Calculated properties

[r2SCAN] Y₄CN (Imma): highest phonon energy = 60 meV
[MS2] Al₂PtMo (P4/mmm): density of states within about 0.2 eV of the Fermi level = 0.683 states/eV per atom, mean Fermi velocity = 3.384 10⁵ m/s
[r2SCAN] Sr2CaPt4Ga3 (P-4m2): interband ε2 (3 eV) = 9.6, interband ε2 (5 eV) = 5.3
[r²SCAN+rVV10] MgNa₂GeBr₆ (R3): electrons per atom (filled shells, Ge 4s) = 2.0, band centre from the valence band top (filled shells, Ge 4s) = -5.86 eV, electrons per atom (filled shells, Ge 4p) = 1.6, electrons per atom (filled shells, Br 4p) = 5.6, band centre from the valence band top (filled shells, Br 4p) = -1.79 eV
[r2SCAN] Co3In4 (R-3m): nearest neighbours (Co–In) = 2.66 Å
[PBEsol] Ni₂InCa₂ (Immm): elastic Debye temperature = 283.8 K
[r2SCAN] Al₂Cu₄HfCa (P6̄m2): quadrupole coupling size (Hf) = 1018 MHz, highest NQR line (Hf) = 218 MHz, field gradient Vzz (Al) = 3.86 ×10²¹ V/m², field gradient's asymmetry (Al) = 0.00, quadrupole coupling size (Al) = 13.7 MHz, highest NQR line (Al) = 4.10 MHz
[PBEsol+SOC] neptunium diarsenide (P4/nmm), (100) facet, film thickness 5.9 Å: theoretical band gap = 0.0 eV